Computed values

MACE-MPA-0 (machine-learned potential) gives tetragonal TaVW4 in P4/mmm a volume of the conventional unit cell of 96.21 Å³ and a number of atoms in the cell of 6.